First-principles data

At the r2SCAN+rVV10 level, the C6H8Cl2O4Pb2 (001) surface in P2_1/c, no. 14 (Cl (out of HOCl) termination above PbH (out of PbHCO), half a plane of H, HCl (out of HOCl), O (out of HOCl), half a plane of H, CO (out of PbHCO), C, C, C, C, PbHCO, 2 H, HOCl, HO (out of HOCl) and 2 H) shows a displacement of surface chlorine atoms away from the middle of the slab of -0.04 angstrom.
At the r2SCAN level, the Sr3CaCu4O8 (010) surface in Pmmm, no. 47 (half a plane of Cu4O4 termination above Sr3CaO4) shows a displacement of surface copper atoms away from the middle of the slab of -0.09 angstrom.
At the r2SCAN level, the (101) surface of Ti3Pt5 in Ibam (ending in TiPt over TiPt3) shows a displacement of surface platinum atoms away from the middle of the slab of -0.04 angstrom and a displacement of surface titanium atoms away from the middle of the slab of -0.13 angstrom.
At the r2SCAN level, the Sc5SiSe4 (001) surface in I4/m, no. 87 (Sc5SiSe4 termination above Sc5SiSe4) shows a displacement of surface scandium atoms away from the middle of the slab of -0.20 angstrom, a displacement of surface selenium atoms away from the middle of the slab of 0.14 angstrom and a displacement of surface silicon atoms away from the middle of the slab of 0.13 angstrom.
According to r2SCAN, the (001) surface of ScTi4N5 in Immm (ending in half a plane of ScN over TiN) has a displacement of surface scandium atoms away from the middle of the slab of -0.13 angstrom and a displacement of surface nitrogen atoms away from the middle of the slab of -0.17 angstrom.
At the r2SCAN level, the (10-10) surface of Ti3Rh2In3 in P-62m (ending in half a plane of TiIn over In) shows a displacement of surface titanium atoms away from the middle of the slab of -0.47 angstrom and a displacement of surface indium atoms away from the middle of the slab of 0.05 angstrom.
According to r2SCAN, the (10-10) surface of Sc6IrSb2 in P-62m (ending in Sc over Sb) has a displacement of surface scandium atoms away from the middle of the slab of -0.21 angstrom.
According to r2SCAN+U, the MgNiO2 (001) surface in I4_1/amd, no. 141 (MgNiO2 termination above MgNiO2) has a displacement of surface oxygen atoms away from the middle of the slab of 0.01 angstrom, a displacement of surface nickel atoms away from the middle of the slab of -0.04 angstrom and a displacement of surface magnesium atoms away from the middle of the slab of -0.02 angstrom.
According to r2SCAN, the YCo2In (100) surface in Pmma, no. 51 (half a plane of Co termination above YCoIn) has a displacement of surface cobalt atoms away from the middle of the slab of -0.20 angstrom.
According to r2SCAN+rVV10, the (0001) surface of tungsten sulfoselenide (WSeS) in P-3m1, no. 164 (Se termination above W, Se and S) has a displacement of surface selenium atoms away from the middle of the slab of 0.01 angstrom.
At the r2SCAN+U level, the 2H-barium nickelate (10-10) surface (Ba termination above O) shows a displacement of surface barium atoms away from the middle of the slab of -0.21 angstrom.
At the r2SCAN level, the Li2SeO4·H2O (001) surface in P2_1, no. 4 (H termination above O) shows a displacement of surface hydrogen atoms away from the middle of the slab of -1.22 angstrom.
At the r2SCAN+rVV10 level, the TaSe (0001) surface in R-3m, no. 166 (Se termination above Ta) shows a displacement of surface selenium atoms away from the middle of the slab of 0.02 angstrom.